Computed values

LaBiOSe2 in P4/nmm, electrons
functional: r²SCAN + spin-orbit coupling
remark: The undoped crystal's own electrons and holes change the coefficient by 10 μV/K or more up to 10¹⁹ per cm³ at 600 K and up to 10¹⁹ at 900 K, and the second set's often at heavier doping and lower temperature too. Those values hang on the gap, and on giving electrons and holes the same relaxation time. r2SCAN usually makes a gap too narrow. HSE06 gives these bands a gap of 0.44 eV
Seebeck coefficient at 900 K (doping 1e+18 per cm³): -130 μV/K
Seebeck coefficient at 900 K (doping 1e+19 per cm³): -177 μV/K
Seebeck coefficient at 900 K (doping 1e+20 per cm³): -158 μV/K
Seebeck coefficient at 900 K (doping 1e+21 per cm³): -69 μV/K